Ti2Li (#139)
functional: DFT-r2SCAN
unit cell volume: 110.8 Å³
number of formula units Z: 2

TiNiSi-type LaPdSn
functional: r²SCAN+rVV10
conventional cell volume: 290.4 Å³
number of formula units Z: 4